DFT results

According to DFT-HSE06, intermetallic PdGa (P213) has a Debye temperature of 327 K. According to PBE0, chalcopyrite CdGeAs2 (I-42d) has a Debye temperature of 277 K. When it is measured, the Debye temperature is 253 K (single crystal). At the HSE06+D3 level, CsCl-type TmCd (Pm-3m) shows a Debye temperature of 227 K. At the DFT-r2SCAN level, V9Mo (C2/m) (remark: metallic, and in good metals electrons carry most of the heat) shows a Debye temperature of 396 K and a minimum lattice thermal conductivity of 1.1 W/(m K).